Calculated properties

With vdW-DF-C09, we obtain for In6N3PAs2 [P31m] (remark: doubtful: it includes the strain energy of another functional's geometry) an E_f of 0.01 eV/atom.

Calculations on CoNiRuSi6 [Imm2, no. 44] with r2SCAN+rVV10 (remark: doubtful: it includes the strain energy of another functional's geometry) yield an E_f of -0.39 eV/atom.

Calculations on CdAl4As4Se [R3m] with r²SCAN yield an E_f of -0.65 eV/atom.

With r²SCAN, we obtain for NbCoB [P21/m] an E_f of -0.54 eV/atom.

With PET-OMat (a learned potential that was trained on PBE), at its own relaxed structure and not DFT's, we obtain for PrPt2 [Fd-3m, no. 227] an E_f of -1.03 eV/atom.

Calculations on Li2Pt3B [P4332] with r²SCAN yield an E_f of -0.61 eV/atom.

With r²SCAN, we obtain for Al2Ba2O7 [C2, no. 5] (nonmagnetic calculation) an E_f of -2.59 eV/atom.

Calculations on Ca(BH4)2 [P42/m] with r²SCAN yield an E_f of -0.40 eV/atom.